{"formula": "chalcopyrite ZnSiSb2", "case": "(110) face, terminated by ZnSiSb2 over ZnSiSb2", "xc": "r2SCAN+rVV10", "offset of the empty surface band minimum below the bulk CBM [eV]": 0.73, "direction-averaged surface stress (tensile positive) [N/m]": 0.7}